{"compound": "Sr3Sn2Se5", "space_group": "C2/m", "method": "r2SCAN+rVV10", "unit cell volume [Å³]": 586.0, "number of formula units Z": 2}
{"compound": "Y3Cu3O8", "space_group": "Cm", "method": "r2SCAN", "unit cell volume (28 atoms) [Å³]": 374.1}
{"compound": "Ba3P3O10Cl", "space_group": "Pca21", "method": "rev-vdW-DF2", "unit cell volume (Z = 4) [Å³]": 1129}
{"compound": "β-zirconium diiodide", "method": "r2SCAN", "cell volume [Å³]": 408.5, "number of formula units Z": 4, "volume per atom [Å³]": 34.04}
{"compound": "FrCdCl3", "space_group": "P6_3/mmc", "method": "r2SCAN", "volume of the conventional unit cell [Å³]": 315.9, "number of atoms in the cell": 10}
{"compound": "V4NbC4", "space_group": "I4/m", "method": "PET-OMat-S (machine-learned potential)", "unit cell volume (Z = 2) [Å³]": 188.3, "volume per atom [Å³]": 10.46}
{"compound": "RbKAuAs", "space_group": "Ama2", "method": "PBEsol", "unit cell volume (16 atoms) [Å³]": 485.6}
{"compound": "MgHg3S3Te", "space_group": "Pmn21", "method": "MACE-MPA-0 (machine-learned potential)", "unit cell volume (16 atoms) [Å³]": 455.9}
{"compound": "Tl3VS4", "space_group": "I-43m", "method": "PBEsol", "cell volume V [Å³]": 410.2, "number of atoms in the cell": 16}
{"compound": "LuSc3Mn4Si4", "space_group": "Pm", "method": "PBE", "unit cell volume (12 atoms) [Å³]": 195.2}
{"compound": "Ca2CdAs2", "space_group": "Cmc2_1", "method": "LDA", "conventional cell volume (20 atoms) [Å³]": 473.1}
{"compound": "černýite (CCdTS)", "method": "r2SCAN", "volume of the conventional unit cell (16 atoms) [Å³]": 339.0}
{"compound": "PdNi5Te3Se5", "space_group": "Cm", "method": "PBEsol", "cell volume [Å³]": 532.0, "number of formula units Z": 2}
{"compound": "CsCdTiCl6", "space_group": "C2", "method": "r2SCAN+U+rVV10", "cell volume [Å³]": 577.4, "number of atoms in the cell": 18, "volume per atom [Å³]": 32.08}
{"compound": "YScNb2O8", "space_group": "P2", "method": "MACE-MPA-0 (machine-learned potential)", "volume of the conventional unit cell (Z = 1) [Å³]": 151.8, "volume per atom [Å³]": 12.65}
{"compound": "Y2ZnAl2", "space_group": "C2/m", "method": "r2SCAN", "cell volume (20 atoms) [Å³]": 446.0, "volume per atom [Å³]": 22.30}
{"compound": "Fe9Co7", "space_group": "Pm-3m", "method": "r2SCAN", "unit-cell volume [Å³]": 181.9, "number of atoms in the cell": 16}
{"compound": "TaNi2Si2", "space_group": "I4/mmm", "method": "OFR2", "unit cell volume (10 atoms) [Å³]": 125.8}
{"compound": "K2Na3B3", "space_group": "P-4m2", "method": "r2SCAN", "cell volume [Å³]": 2606, "number of formula units Z": 10}
{"compound": "ZnB2C8N8 (zinc tetracyanoborate)", "space_group": "P-3m1", "method": "r2SCAN+rVV10", "unit cell volume [Å³]": 283.3, "number of formula units Z": 1}
{"compound": "WO2", "space_group": "Pmn21", "method": "r2SCAN", "unit-cell volume (Z = 6) [Å³]": 198.2, "volume per atom [Å³]": 11.01}
{"compound": "LiAlO2 (lithium aluminum oxide)", "space_group": "P3m1", "method": "r2SCAN", "cell volume [Å³]": 34.40, "number of formula units Z": 1}
{"compound": "MgCd5S4Te2", "space_group": "Cm", "method": "WC", "cell volume (Z = 2) [Å³]": 651.1}
{"compound": "PtS2 (platinum(IV) sulfide)", "space_group": "P-3m1", "method": "vdW-DF-cx", "unit cell volume (3 atoms) [Å³]": 52.52}
{"compound": "Pd6Au5In", "space_group": "P2/m", "method": "PBEsol", "conventional cell volume [Å³]": 191.0, "number of formula units Z": 1}
{"compound": "Rb3Lu3Te2S4", "space_group": "P-3m1", "method": "r2SCAN+rVV10", "volume of the unit cell [Å³]": 345.1, "number of atoms in the cell": 12}
{"compound": "ZrSiSe4", "space_group": "I41/a", "method": "PBEsol", "cell volume V [Å³]": 520.0, "number of formula units Z": 4}
{"compound": "2H-tin(IV) sulfide", "method": "PBE+D3(BJ)", "conventional cell volume (3 atoms) [Å³]": 67.51}
{"compound": "Ca2TaO4", "space_group": "Pbca", "method": "r2SCAN+rVV10", "cell volume V (28 atoms) [Å³]": 369.9}
{"compound": "VWS3Se", "space_group": "P3m1", "method": "rVV10", "cell volume V (12 atoms) [Å³]": 226.9}
{"compound": "InGaSSe", "space_group": "P-3m1", "method": "PBE+D3(BJ)", "unit cell volume [Å³]": 201.7, "number of formula units Z": 2}
{"compound": "CeTi2B2", "space_group": "I4/mmm", "method": "MACE-MPA-0 (machine-learned potential)", "unit-cell volume [Å³]": 140.6, "number of formula units Z": 2, "volume per atom [Å³]": 14.06}